Simulation summary

| crystal | space group | method | remark | result |
|---|---|---|---|---|
| NiPdGeSi | Pmn2$_{1}$, no. 31 | SevenNet-0 (machine-learned potential) | doubtful: it relaxed to a cell whose proportions differ from the given one's by over 8% | unit cell volume (Z = 2) 114.2 Å³ |
| Al$_{2}$CuCo | Cmme, no. 67 | HSEsol | - | unit cell volume (16 atoms) 189.7 Å³; volume per atom 11.86 Å³ |
| GaCo$_{2}$Nd$_{2}$ | Immm, no. 71 | r2SCAN | - | unit cell volume 203.1 Å³; number of atoms in the cell 10 |
| CaBaAsF | P4/nmm, no. 129 | SevenNet-l3i5+D3(BJ) (machine-learned potential) | - | unit cell volume (8 atoms) 215.1 Å³ |
| CdCu$_{2}$O$_{2}$ | P4$_{1}$2$_{1}$2, no. 92 | HSE06 | - | unit cell volume 284.0 Å³; number of formula units Z 4 |
| ZrCaCl$_{6}$ | Fm$\bar{3}$m, no. 225 | rev-vdW-DF2 | - | unit cell volume 1113 Å³; number of atoms in the cell 32 |
| CuPt$_{4}$Sb$_{3}$ | R$\bar{3}$m, no. 166 | r2SCAN+rVV10 | - | unit cell volume (hexagonal axes, Z = 24) 3610 Å³; volume per atom 18.80 Å³ |
| GeO | Pmn21 | LDA | - | unit cell volume (Z = 2) 58.79 Å³ |
| L21 SnVCo$_{2}$ | - | r2SCAN | - | unit cell volume 213.3 Å³; number of formula units Z 4 |
| Cd$_{2}$BaP$_{2}$ | P$\bar{3}$m1, no. 164 | PBE | - | unit cell volume (Z = 1) 130.3 Å³; volume per atom 26.06 Å³ |
| C$_{14}$H$_{14}$Cl$_{2}$N$_{2}$O$_{4}$Pt | C2/c, no. 15 | rVV10 | - | unit cell volume 1578 Å³; number of formula units Z 4; volume per atom 10.66 Å³ |
| Cr$_{8}$Zn$_{3}$CoO$_{16}$ | C222, no. 21 | PBE+U | - | unit cell volume (56 atoms) 608.2 Å³ |
| BiAg$_{2}$I$_{5}$ | I4/m, no. 87 | r2SCAN+rVV10 | - | unit cell volume 588.0 Å³; number of formula units Z 2 |
| BaHfB$_{2}$O$_{6}$ | R$\bar{3}$, no. 148 | r2SCAN | - | unit cell volume (hexagonal axes, Z = 3) 390.6 Å³ |
| PbS2 | Pnnm | PBEsol | - | unit cell volume 163.9 Å³; number of formula units Z 2; volume per atom 27.31 Å³ |
| Al$_{6}$Pt$_{2}$CoRu | P3m1, no. 156 | SevenNet-0 (machine-learned potential) | - | unit cell volume (10 atoms) 154.8 Å³; volume per atom 15.48 Å³ |
| KAgSiO3 | C2/c | SevenNet-l3i5 (machine-learned potential) | doubtful: it relaxed to a cell whose proportions differ from the given one's by over 8% | unit cell volume 374.1 Å³; number of formula units Z 4 |
| Cr$_{4}$NbTa | I$\bar{4}$m2, no. 119 | PET-OMat-S (machine-learned potential) | - | unit cell volume 167.0 Å³; number of formula units Z 2 |
| MgP4 | P21/c | HSE06 | - | unit cell volume 195.0 Å³; number of atoms in the cell 10 |
| ScLiSe$_{2}$ | R$\bar{3}$m, no. 166 | r2SCAN | - | unit cell volume (hexagonal axes, Z = 3) 247.6 Å³ |
| ScAl2In | P4/mmm | PBE | - | unit cell volume 76.38 Å³; number of atoms in the cell 4; volume per atom 19.10 Å³ |
| PdCs$_{3}$H$_{5}$ | P4/mbm, no. 127 | r2SCAN | - | unit cell volume 418.5 Å³; number of atoms in the cell 18 |
| MoTe$_{2}$ | R32, no. 155 | r2SCAN+D4 | - | unit cell volume (hexagonal axes, Z = 78) 6362 Å³ |
| xenotime-type ScAsO$_{4}$ | - | PBEsol | - | unit cell volume 279.2 Å³; number of formula units Z 4 |